Simulation summary

## Gd2Ga9 [P-62m]
DFT-r2SCAN results
conventional cell volume (11 atoms): 217.8 Å³

## GaInN₂ [R3̄m]
DFT (LDA) results
conventional cell volume (hexagonal axes): 128.5 Å³
number of formula units Z: 3

## YCsTe₄ [P4/nbm]
r2SCAN+rVV10 results
conventional cell volume (12 atoms): 441.8 Å³

## Cd₂AsI [I4̄2d]
r2SCAN+rVV10 results
conventional cell volume (Z = 4): 532.3 Å³
volume per atom: 33.27 Å³

## SnCoFe₂ [F4̄3m]
revTPSS results
conventional cell volume (Z = 4): 204.6 Å³

## Sc2Al3C3N [P63/mmc]
DFT-r2SCAN results
conventional cell volume: 207.7 Å³
number of atoms in the cell: 18
volume per atom: 11.54 Å³

## TlGaPBi [Cc]
DFT-r2SCAN results
conventional cell volume (16 atoms): 467.2 Å³
volume per atom: 29.20 Å³

## Bi₄Sc₃ZrCd₄ [I4̄2m]
DFT-PBEsol results
conventional cell volume (24 atoms): 597.4 Å³

## RbAgC2 [P4/mmm]
CAM-B3LYP results
conventional cell volume: 111.7 Å³
number of atoms in the cell: 4

## Sn₂Sr₅ [Ibam]
DFT-r2SCAN results
conventional cell volume: 1086 Å³
number of atoms in the cell: 28

## Hg₅SeTe₄ [R3m]
MACE-MPA-0 (machine-learned potential) results
conventional cell volume (hexagonal axes, 30 atoms): 1076 Å³
volume per atom: 35.88 Å³

## Cs₂B₆H₆ [Fm3̄m]
DFT-r2SCAN results
conventional cell volume (Z = 4): 878.1 Å³
volume per atom: 15.68 Å³